First-principles data

AgCd2InS4 in I-42m | PBEsol, with the gap widened to HSE06's | optical dielectric constant ε_∞ with the gap opened to match HSE06 5.8 | static relative permittivity ε_r with the bandgap opened to match HSE06 9.2
r-BN in R3m, carriers: holes | PBEsol, with the gap widened to HSE06's | optical dielectric constant ε_∞ with the gap opened to match HSE06 3.6 | static relative permittivity ε_r with the bandgap opened to match HSE06 4.8